Calculated properties

ZrS2 (P63mc), F on S's site, site 2a at 0 0 0.12
functional: r2SCAN+rVV10 with HSE06 band edges
(+/0) CTL above the VBM: 1.76 eV
(+/0) CTL below the CBM: 0.02 eV

CuAu-I ordered InGaAs2, In-site Sn
functional: r2SCAN+rVV10 with HSE06 band edges
(+/0) CTL above the VBM: 0.70 eV
(+/0) CTL below the CBM: 0.00 eV

1T-HfS2, interstitial H
functional: r2SCAN+rVV10 with HSE06 band edges
(+/-) CTL above the VBM: 1.67 eV
(+/-) CTL below the CBM: 0.19 eV

cubic Zn3BeSe4 (P-43m), Zn-site Al
functional: DFT-HSE06
(+/0) CTL above the VBM: 2.96 eV
(+/0) CTL below the CBM: 0.03 eV

zinc-blende GaAs (F-43m), Si on Ga's site next to Te on As's site
functional: DFT-r2SCAN
(2+/0) CTL above the VBM: 0.91 eV

rhombohedral CaGe(BO3)2 (R-3), Ge-site Al
functional: DFT-HSE06
remark: further charges may be stable
(0/-) CTL above the VBM: 0.93 eV
(0/-) CTL below the CBM: 5.77 eV

Hg2GeO4 (Fddd), interstitial Ge
functional: r2SCAN+rVV10 with HSE06 band edges
remark: further charges may be stable
(4+/2+) CTL above the VBM: 1.18 eV
(4+/2+) CTL below the CBM: 1.11 eV
(2+/+) CTL above the VBM: 2.11 eV
(2+/+) CTL below the CBM: 0.18 eV
(+/0) CTL below the CBM: 0.04 eV

Be5Te3Se2 (I-4m2), Be vacancy, site 2a at 0 0 0
functional: r2SCAN with HSE06 band edges
remark: further charges may be stable
(-/2-) CTL above the VBM: 0.76 eV
(-/2-) CTL below the CBM: 1.90 eV

HfZrO4 (Pc), Ga on Hf's site next to W on Hf's site, an ordered alloy
functional: DFT-r2SCAN
remark: some electrons of Ga_Hf–W_Hf(-4) may be the host's own; some electrons of Ga_Hf–W_Hf(-7) may be the host's own; Ga_Hf–W_Hf(-7) may not be converged; the host may rearrange around Ga_Hf–W_Hf(-7); a level of Ga_Hf–W_Hf may be missing
(4-/7-) CTL above the VBM: 4.58 eV

monoclinic HfO2 (P21/c), Ca on Hf's site next to N on O's site
functional: DFT-HSE06
(0/2-) CTL above the VBM: 2.44 eV
(0/2-) CTL below the CBM: 3.25 eV
(2-/3-) CTL above the VBM: 2.50 eV
(2-/3-) CTL below the CBM: 3.19 eV

tetragonal Rb2Cu2TiS4 (P42/mcm), S vacancy
functional: DD-RSH-CAM
remark: further charges may be stable
(+/0) CTL above the VBM: 2.28 eV
(+/0) CTL below the CBM: 1.31 eV

Cu2Al2TeSe3 (C2), Mg on Cu's site
functional: r2SCAN with HSE06 band edges
(+/-) CTL above the VBM: 1.94 eV
(+/-) CTL below the CBM: 0.15 eV

RhSbSe (P213), interstitial H
functional: DD-RSH-CAM
(+/0) CTL above the VBM: 0.96 eV
(+/0) CTL below the CBM: 0.05 eV

BeP2 (C2/c), P vacancy, site 4e at 0 0.07 0.25
functional: DD-RSH-CAM
remark: further charges may be stable
(+/0) CTL above the VBM: 0.59 eV
(+/0) CTL below the CBM: 0.99 eV
(0/-) CTL above the VBM: 1.38 eV
(0/-) CTL below the CBM: 0.21 eV

In2GaF5 (C2/c), F vacancy, site 8f at 0.06 0.31 0.16
functional: DFT-HSE06
(+/-) CTL above the VBM: 2.05 eV
(+/-) CTL below the CBM: 0.86 eV

orthorhombic BaSr3O4 (Cmmm), Ba-site K
functional: DD-RSH-CAM
remark: further charges may be stable
(0/-) CTL above the VBM: 1.53 eV
(0/-) CTL below the CBM: 4.12 eV

rhombohedral ZrNBr (R-3m), Zr vacancy
functional: r2SCAN+rVV10 with HSE06 band edges
(3-/4-) CTL above the VBM: 1.53 eV
(3-/4-) CTL below the CBM: 0.83 eV

tetragonal Zn2GeSiP4 (I-4), Ge-site Al
functional: DFT-HSE06
(0/-) CTL above the VBM: 0.04 eV
(0/-) CTL below the CBM: 1.85 eV

tetragonal AgZn2GaSe4 (I-42m), Se-site F
functional: DFT-HSE06
(+/-) CTL above the VBM: 1.58 eV
(+/-) CTL below the CBM: 0.25 eV

monoclinic Cu2ZnSiSe2S2 (C2), interstitial H
functional: r2SCAN with HSE06 band edges
(+/-) CTL above the VBM: 0.89 eV
(+/-) CTL below the CBM: 1.17 eV

orthorhombic CuAlSeS (I212121), S-site N
functional: DFT-HSE06
remark: further charges may be stable
(0/-) CTL above the VBM: 0.58 eV
(0/-) CTL below the CBM: 2.04 eV

tetragonal Li8N2Se (I41md), interstitial H
functional: DD-RSH-CAM
(+/-) CTL above the VBM: 2.95 eV
(+/-) CTL below the CBM: 0.78 eV

Rb2Zn2AsP (P-6m2), P on Zn's site, site 1c at 1/3 2/3 0
functional: r2SCAN+rVV10 with HSE06 band edges
remark: further charges may be stable
(+/0) CTL above the VBM: 0.44 eV
(+/0) CTL below the CBM: 0.74 eV
(0/-) CTL above the VBM: 0.92 eV
(0/-) CTL below the CBM: 0.26 eV

Cu6Zn3As4S12 (R3), interstitial H
functional: r2SCAN with HSE06 band edges
(+/-) CTL above the VBM: 0.64 eV
(+/-) CTL below the CBM: 1.00 eV